First-principles data

| compound | space group | theory | bulk elastic modulus [GPa] |
|---|---|---|---|
| CuGdS2 | P21/c, monoclinic | DFT (r2SCAN) | 84 |
| CrCoRh2 | I4/mmm | DFT (r2SCAN) | 193 |
| Nd2O7Tc2 | Fd-3m, cubic | DFT (r2SCAN) | 197 |
| C22H30FeO4 | P-1, triclinic | r2SCAN+rVV10 | 11 |
| Cd2CuGaS4 | I-42m, tetragonal | DFT (r2SCAN) | 70 |
| In2Ti3V | P-3m1, trigonal | DFT (r2SCAN) | 98 |
| Ge2LaNi2Y | P-3m1, trigonal | DFT (r2SCAN) | 98 |
| Fe3Zn5 | Cmmm, orthorhombic | DFT (r2SCAN) | 126 |
| Au2Pd | I4/mmm, tetragonal | DFT (r2SCAN) | 164 |
| BiRh3O6 | Cmmm | DFT (r2SCAN) | 214 |
| KHg | P-1 | DFT (r2SCAN) | 11 |
| Be5Se2Te3 | I-4m2, tetragonal | PET-OMAD-S (machine-learned potential) | 65 |
| rock-salt yttrium mononitride | - | DFT (r2SCAN) | 170 |
| CrN2Zr | P-6, hexagonal | PET-OMat-S (machine-learned potential) | 200 |
| HgAsP | R3m | r2SCAN+rVV10 | 30 |
| GeNaO5Sb | C2/c, monoclinic | DFT (r2SCAN) | 104 |
| B4MoY | Pbam, orthorhombic | DFT (r2SCAN) | 221 |
| Ca2O8Ti3 | C2/m, monoclinic | DFT (r2SCAN) | 141 |
| CaO12Rh2Sr7 | R32, rhombohedral | DFT (r2SCAN) | 108 |
| erniggliite (As2S6SnTl2) | - | r2SCAN+rVV10 | 37 |
| Mg2N3P | Cmc21, orthorhombic | DFT (r2SCAN) | 162 |
| CrBr2Cl | C2/m | r2SCAN+U+rVV10 | 21 |
| Mo2Re2H3 | P-3m1 | DFT (r2SCAN) | 318 |
| Ca2GaInN2 | P4mm, tetragonal | DFT (r2SCAN) | 80 |
| YPS4 | I41/acd | DFT (r2SCAN) | 45 |
| InNb2Rh2Sb | I-42d, tetragonal | DFT (PBEsol) | 171 |
| Hf3Rh | Fm-3m, cubic | PET-OMat-S (machine-learned potential) | 123 |
| AlS3Y4 | I4/mmm, tetragonal | PET-OMat-S (machine-learned potential) | 75 |
| CaRuZn | Imma, orthorhombic | DFT (r2SCAN) | 101 |
| Ba5Ga5Sb | P-6m2, hexagonal | DFT (r2SCAN) | 33 |
| WPt2Se4Te2 | C2/m | rVV10 | 48 |
| Cr5Mn | Cmmm, orthorhombic | DFT (r2SCAN) | 72 |